At the HSE06 level, the (B_Si + N_Si) complex in c-Si (remark: shallow levels aren't counted) shows a highest stable charge of 0 e and a lowest stable charge of -1 e.